[DFT (r2SCAN)] Ca2RhHfO6 (P21/c, no. 14): phonon entropy Sph(50 K) = 9 J/(mol K), phonon entropy Sph(100 K) = 45 J/(mol K), phonon entropy Sph(200 K) = 129 J/(mol K), phonon entropy Sph(298 K) = 202 J/(mol K), phonon entropy Sph(600 K) = 355 J/(mol K), phonon entropy Sph(1000 K) = 478 J/(mol K)